First-principles data

formula  space group  functional  result
LiUOsO6  P312  r2SCAN meta-GGA  unit cell volume 102.9 Å³; number of formula units Z 1
K  Im-3m  GGA-PBE  unit cell volume 146.2 Å³; number of atoms in the cell 2